tetragonal ErNi2Si2 in No. 129 was studied in DFT (r2SCAN), where its unit cell volume equals 143.7 Å³, its number of formula units Z equals 2 and its volume per atom equals 14.37 Å³.